Computed values

r2SCAN run on HfCuGe in I4/mmm finished: resistivity times mean free path along worst axis = 22.8 ×10⁻¹⁶ Ω m²
r2SCAN run on Y3Mg3Pd2Zn in P-62m finished: resistivity times mean free path along worst axis = 25.5 ×10⁻¹⁶ Ω m²
r2SCAN run on Zr5Pb3Sb in P63/mcm finished: resistivity times mean free path along worst axis = 43.8 ×10⁻¹⁶ Ω m²
r2SCAN run on Zr3Co2RhGa3 in P-62m finished: resistivity times mean free path along worst axis = 25.9 ×10⁻¹⁶ Ω m²
r2SCAN run on Ti4AsN3 in P63/mmc finished: resistivity times mean free path along worst axis = 22.6 ×10⁻¹⁶ Ω m²
r2SCAN run on Pt2Mo-type VNi2 in Immm finished: resistivity times mean free path along worst axis = 19.9 ×10⁻¹⁶ Ω m²
r2SCAN run on Ca5Cu2Cd in I4/mcm finished: resistivity times mean free path along worst axis = 26.1 ×10⁻¹⁶ Ω m²
r2SCAN run on Y2InN in R-3m finished: resistivity times mean free path along worst axis = 28.3 ×10⁻¹⁶ Ω m²
r2SCAN run on ordered Ta0.5Nb0.5Au2 in Cmmm finished: resistivity times mean free path along worst axis = 12.4 ×10⁻¹⁶ Ω m²
r2SCAN run on LuAgSn in P63mc finished: resistivity times mean free path along worst axis = 113 ×10⁻¹⁶ Ω m²
r2SCAN run on YNi2In4 in Pnma finished: resistivity times mean free path along worst axis = 43.7 ×10⁻¹⁶ Ω m²
r2SCAN+rVV10 run on TlAgSbBr6 in P-31c finished: resistivity times mean free path along worst axis = 72.9 ×10⁻¹⁶ Ω m²
r2SCAN run on SmCo2Ge2 in I4/mmm finished: resistivity times mean free path along worst axis = 19.4 ×10⁻¹⁶ Ω m²
r2SCAN run on BaPt2Ge2 in C2/c finished: resistivity times mean free path along worst axis = 39.2 ×10⁻¹⁶ Ω m²
r2SCAN run on Sc2PdS in Cmcm finished: resistivity times mean free path along worst axis = 52.2 ×10⁻¹⁶ Ω m²
r2SCAN run on CaZrNbIr2 in I-4m2 finished: resistivity times mean free path along worst axis = 20.9 ×10⁻¹⁶ Ω m²
r2SCAN run on Hf2TiN3 in Immm finished: resistivity times mean free path along worst axis = 18.7 ×10⁻¹⁶ Ω m²
r2SCAN run on ScCu2Ga in P63/mmc finished: resistivity times mean free path along worst axis = 16.5 ×10⁻¹⁶ Ω m²
r2SCAN run on Y2Rh4Ga3 in Cmce finished: resistivity times mean free path along worst axis = 52.1 ×10⁻¹⁶ Ω m²
r2SCAN run on YPd4In8 in I4/mmm finished: resistivity times mean free path along worst axis = 19.7 ×10⁻¹⁶ Ω m²
r2SCAN run on LaCoP in I41md finished: resistivity times mean free path along worst axis = 233 ×10⁻¹⁶ Ω m², spin polarisation of current = -72 %
r2SCAN run on Hf3Ni2PdAl3 in P-62m finished: resistivity times mean free path along worst axis = 114 ×10⁻¹⁶ Ω m²
r2SCAN+rVV10 run on Sr2CaAgN in P4/mmm finished: resistivity times mean free path along worst axis = 22.6 ×10⁻¹⁶ Ω m²
r2SCAN run on ScMoRh6 in P4/mmm finished: resistivity times mean free path along worst axis = 11.5 ×10⁻¹⁶ Ω m²
r2SCAN run on La5Au2 in C2/c finished: resistivity times mean free path along worst axis = 34.6 ×10⁻¹⁶ Ω m²
r2SCAN run on Ca2GaTcO6 in P21/c finished: resistivity times mean free path along worst axis = 228 ×10⁻¹⁶ Ω m², spin polarisation of current = 100 %
r2SCAN run on Au2PtIn in I-4m2 finished: resistivity times mean free path along worst axis = 14.5 ×10⁻¹⁶ Ω m²
r2SCAN run on Sr2Rh4BiAs3 in P-4m2 finished: resistivity times mean free path along worst axis = 36.1 ×10⁻¹⁶ Ω m², spin polarisation of current = 10 %
r2SCAN run on CrTi5N6 in C2/m finished: resistivity times mean free path along worst axis = 24.4 ×10⁻¹⁶ Ω m²
r2SCAN run on Ti8FeGa2 in Immm finished: resistivity times mean free path along worst axis = 59.1 ×10⁻¹⁶ Ω m²
r2SCAN run on MgTi2CoIr2Ga2 in P-4m2 finished: resistivity times mean free path along worst axis = 26.4 ×10⁻¹⁶ Ω m²
r2SCAN run on Pd6Au5S in Immm finished: resistivity times mean free path along worst axis = 26.3 ×10⁻¹⁶ Ω m²